DFT results

With r²SCAN+rVV10, we obtain for As₄₇Ge₁₃Se₄₀ glass (remark: a learned potential made the glass; this method failed its lab check; its conductivities tend to be low) an Allen–Feldman thermal conductivity κAF at T = 600 K of 0.154 W m-1 K-1. Calculations on Pt8Zn2Al [C2/m] with r2SCAN meta-GGA yield an average QTAIM charge of Pt of -0.45 e, an average QTAIM charge of Zn of 0.72 e and an average QTAIM charge of Al of 2.18 e. Calculations on tetragonal MnPd₄Au₄ [I4/mmm] with r2SCAN meta-GGA yield a C_abs/V of a small sphere in water (400–700 nm) of 18 μm²/μm³ and a C_abs/V of a small sphere in water (700–1350 nm) of 5.6 μm²/μm³. With HSE06 + SOC, we obtain for p-type conduction in tetragonal Ag₂MgTiSe₄ [I4̄] a maximum power factor divided by relaxation time at 300 K of 16 ×10¹⁰ W/(m K² s), a maximum power factor divided by relaxation time at 600 K of 33 ×10¹⁰ W/(m K² s) and a maximum power factor divided by relaxation time at 900 K of 40 ×10¹⁰ W/(m K² s). Calculations on rhombohedral Y₂ScVO₆ [R3] with r²SCAN+U shifted to the HSE06 gap yield an index of refraction at 589 nm for light polarized perpendicular to the c-axis of 2.06 and a refractive index at 589 nm for light polarized along c of 2.01. With r²SCAN+rVV10, we obtain for a random alloy of Mo0.75Mn0.25Te2 [P63/mmc] an average Mo–Te nearest-neighbor distance of 2.73 angstrom and an average Mn–Te nearest-neighbor distance of 2.68 angstrom. Calculations on rhombohedral ZnHfS₃ [R3̄c] with r2SCAN meta-GGA yield a mean atomic volume of 21 A^3/atom. Calculations on monoclinic Cs₂HfBr₄Cl₂ [C2/m] with HSE06 hybrid DFT yield a calculated minimum direct energy gap of 4.53 eV, a calculated energy gap including spin-orbit interaction of 4.46 eV and a calculated smallest same-k valence-to-conduction gap with SOC of 4.49 eV. Calculations on cubic La₃Au₃Bi₄ [I4̄3d] with r²SCAN+rVV10 yield a lattice vibrational free energy at 50 K of 15 meV per atom, a lattice vibrational free energy at 100 K of 6 meV per atom, a lattice vibrational free energy at 200 K of -27 meV per atom, a lattice vibrational free energy at 298 K of -72 meV per atom, a lattice vibrational free energy at 600 K of -253 meV per atom and a lattice vibrational free energy at 1000 K of -555 meV per atom. With r2SCAN meta-GGA, we obtain for BiAmO3 [C2/m] an electric field gradient Vzz at Bi of -50.7 ×10²¹ V/m², a Bi-site field-gradient asymmetry parameter of 0.18, a size of the Bi NMR quadrupolar coupling CQ of 518 MHz and a maximum bismuth nuclear quadrupole resonance (NQR) frequency of 86.0 MHz. With HSE12, we obtain for orthorhombic CaLaPt₂Si₄ [Amm2] (in the unit cell of CaLaNi₂Si₄) a calculated bandgap energy of 0.0 eV. Calculations on GaCrSe3 [P21/m] with r²SCAN+rVV10 yield an exfoliation energy per unit area of 15.9 meV/Å², an exfoliation energy of 37 meV per atom, an exfoliation energy from a more stable stacking of 17.4 meV/Å², a monolayer ionization potential of 5.80 eV and an electron affinity of the monolayer of 4.76 eV. With r²SCAN+rVV10, we obtain for orthorhombic Ag₂Te₂Se₅ [Ima2] an electric field gradient Vzz at Ag of 10.5 ×10²¹ V/m² and an Ag-site field-gradient asymmetry parameter of 0.41. With r2SCAN meta-GGA, we obtain for orthorhombic Ta₃GeC [Cmcm] a shear modulus of 120 GPa and a Young's modulus (Y) of 310 GPa. With r²SCAN+rVV10 with HSE06 band edges, we obtain for V₂GaC(0001) (P6₃/mmc)/RbAgO(101) (I4/mmm) (remark: this method failed a lab check: a barrier's change between two metals on one substrate) an n-type barrier height of 0.80 eV and a p-type barrier height of 2.09 eV. With r2SCAN meta-GGA, we obtain for rhombohedral Hf₃Pd₂Zn₇ [R3̄m] a bare plasma frequency ωpl of 3.97 eV, a root mean square (RMS) electron velocity on the Fermi surface of 4.29 ×10⁵ m/s, a bulk resistivity × electron mean free path of 14.1 ×10⁻¹⁶ Ω m², a ħω_p,min of 3.80 eV, a max. plasma freq. of 4.29 eV and a figure of merit ρλ along the optimal transport axis of 12.4 ×10⁻¹⁶ Ω m². With r2SCAN meta-GGA, we obtain for tetragonal PrAuSb₂ [P4/nmm] a nuclear quadrupole coupling constant (NQCC) of ¹²¹Sb of 15.96 mm/s. Calculations on monoclinic BaHfSi₂O₇ [C2] with r2SCAN meta-GGA yield an electric field gradient Vzz at Ba of 20.2 ×10²¹ V/m², a Ba-site field-gradient asymmetry parameter of 0.74, a size of the Ba NMR quadrupolar coupling CQ of 115 MHz, a maximum barium nuclear quadrupole resonance (NQR) frequency of 62.5 MHz, an electric field gradient Vzz at Hf of -15.9 ×10²¹ V/m² and a Hf-site field-gradient asymmetry parameter of 0.10. With DFT (PBEsol), we obtain for tetragonal Sc₃Pd₂Au [P4/mmm] a formation energy of -0.9 eV per atom. Calculations on tetragonal Pd₁₅InBi₄ [P4/mmm] with r2SCAN meta-GGA yield a minimum Pd–In interatomic distance of 2.82 angstrom, a Pd–Pd nearest-neighbor distance of 2.82 angstrom and a minimum Pd–Bi interatomic distance of 2.85 angstrom. Calculations on hexagonal Sm₃TaO₄Br₆ [P6₃/m] with HSE06 hybrid DFT (remark: 4f levels left out) yield a calculated minimum direct energy gap of 3.88 eV. With r2SCAN meta-GGA, we obtain for orthorhombic Sc₃Mg₂Hf₂ [Cmmm] an elastic modulus c44 of 8.6 GPa, an elastic modulus c55 of 43.6 GPa and an elastic modulus c66 of 46.0 GPa. With r²SCAN+rVV10, we obtain for monoclinic BiSbAs [C2/m] a Bi 6s electron count per atom (filled states) of 1.9, a Bi 6s-band center vs. EF (occupied states) of -11.18 eV, a Bi 6p electron count per atom (filled states) of 2.9, a Bi 6p-band center vs. EF (occupied states) of -3.35 eV, a Sb 5s electron count per atom (filled states) of 1.8 and a Sb 5s-band center vs. EF (occupied states) of -9.55 eV. Calculations on C9H18N2O2 [P-1] with r²SCAN+rVV10 yield a C 2p electron count per atom (filled states) of 2.9, a normalized first moment of the occupied C 2p projected density of states about the VBM of -4.16 eV, a H 1s electron count per atom (filled states) of 0.7, a normalized first moment of the occupied H 1s projected density of states about the VBM of -4.72 eV, an O 2p electron count per atom (filled states) of 4.7 and a normalized first moment of the occupied O 2p projected density of states about the VBM of -2.53 eV. With HSE06 hybrid DFT, we obtain for triclinic Ba₃As₂P₄N₈O₆ [P1̄] (-1.2% [001] uniaxial strain) a calculated bandgap energy of 5.4 eV. Calculations on trigonal Sr₂MgH₆ [P3̄m1] (+2% strain along [112̄0], no Poisson relaxation) with DFT (PBEsol) yield a harmonic mean of the directional hole effective masses of 0.461 m_0, a strain energy per atom of 1.274 meV per atom and a σ_uniaxial (tensile > 0) of 1.899 GPa. With HSE06 hybrid DFT, we obtain for LiScBr4 [P2/m] a calculated minimum direct energy gap of 3.63 eV. With HSE06 hybrid DFT, we obtain for P vacancy in luzonite-type InGa3P4 [P-43m] (remark: further charges may be stable) an E(+3/+1) - E_VBM of 0.13 eV, an E_CBM - E(+3/+1) of 1.92 eV, an E(+1/0) - E_VBM of 1.14 eV, an E_CBM - E(+1/0) of 0.90 eV, an E(0/−1) - E_VBM of 1.25 eV and an E_CBM - E(0/−1) of 0.79 eV. Calculations on electrons as charge carriers in trigonal Mg₂ZnP₂ [P3m1] with r²SCAN + SOC yield a thermoelectric power at 300 K and a carrier density of 1e+18 cm⁻³ of -492 μV/K, a thermoelectric power at 300 K and a carrier density of 1e+19 cm⁻³ of -296 μV/K, a thermoelectric power at 300 K and a carrier density of 1e+20 cm⁻³ of -123 μV/K and a thermoelectric power at 300 K and a carrier density of 1e+21 cm⁻³ of -44 μV/K. With r2SCAN meta-GGA, we obtain for chalcopyrite AgAlS₂ (at 300 kelvin) a lattice thermal conductivity along the a axis of 1.3 W m-1 K-1, a b-axis lattice thermal conductivity of 1.3 W m-1 K-1 and a κ_lat (c axis) of 1.1 W m-1 K-1. Calculations on trigonal BaZn₂V₂O₈ (0001) [P3̄] (top layer half a layer of Ba, then 3 O) with r2SCAN meta-GGA yield a surface energy of 0.6 J m⁻². With PET-OMat (a learned potential that was trained on PBE), at its own relaxed structure and not DFT's, we obtain for Pt2B [P63/mmc] a formation energy of -0.2 eV per atom.